Computed values

La₄SiSe₂S in P2/m
functional: r2SCAN+rVV10
Im ε_inter at ħω = 0.5 eV: 13
Im ε_inter at ħω = 0.75 eV: 5.0
Im ε_inter at ħω = 1 eV: 2.8
Im ε_inter at ħω = 1.25 eV: 3.1
Im ε_inter at ħω = 1.5 eV: 5.1
Im ε_inter at ħω = 2 eV: 5.9

Ta₆NiRh₅ in Immm
functional: r²SCAN
density of states at the Fermi energy including spin-orbit interaction: 0.72 per eV per atom
cohesion energy calculated with SO coupling: 6.77 eV atom⁻¹

Rb₃Pb₂Br₃Cl₄ in Imm2
functional: r2SCAN+rVV10 shifted to the HSE06 gap
refractive index for 589 nm light polarised parallel to the a-axis: 2.08
b-axis refractive index at 589 nm: 1.94
c-axis refractive index at 589 nm: 1.91

Be₂SnGeAs₄ in I4̄
functional: HSE06
ion-clamped dielectric constant: 10.8
optical refractive index: 3.29
Δn: 0.053
reflectivity below the band gap: 0.285
electronic polarizability: 30.7 Å³ per formula unit

alpha-PbO in P4/nmm, C on O's site, in the growth that favours it most
functional: r2SCAN+rVV10 with HSE06 band edges
remark: further charges may be stable
formation energy in the +4 charge state with the Fermi level at the valence band maximum: 1.59 eV
formation energy in the +3 charge state with the Fermi level at the valence band maximum: 1.63 eV
formation energy in the +2 charge state with the Fermi level at the valence band maximum: 2.38 eV
formation energy in the +1 charge state with the Fermi level at the valence band maximum: 3.65 eV
formation energy in the 0 charge state with the Fermi level at the valence band maximum: 5.15 eV
formation energy in the -1 charge state with the Fermi level at the valence band maximum: 5.92 eV

Sc₆Mg₂Co in Amm2
functional: r²SCAN
spontaneous magnetization: 0.091 T
P(E_F): -7 %

Sr₂AuAs in Fm3̄m, n-type carriers
functional: r2SCAN with spin–orbit coupling
remark: The undoped crystal's own electrons and holes change the coefficient by 10 μV/K or more up to 10¹⁸ per cm³ at 600 K and up to 10¹⁹ at 900 K, and the second set's often at heavier doping and lower temperature too. Those values hang on the gap, and on giving electrons and holes the same relaxation time. r2SCAN usually makes a gap too narrow. HSE06 gives these bands a gap of 0.72 eV
peak thermoelectric power factor per relaxation time at 300 K: 33 ×10¹⁰ W/(m K² s)
peak thermoelectric power factor per relaxation time at 600 K: 96 ×10¹⁰ W/(m K² s)
peak thermoelectric power factor per relaxation time at 900 K: 150 ×10¹⁰ W/(m K² s)

Ba₂YInSe₅ in Cmc2₁
functional: r2SCAN with spin–orbit coupling
carrier concentration n = p in the undoped material at 900 K: 4.6e+15 per cm³